With DFT-r2SCAN, we obtain for Cu2HgZrSe2Te2 [#42] a unit cell volume (32 atoms) of 872.9 Å³.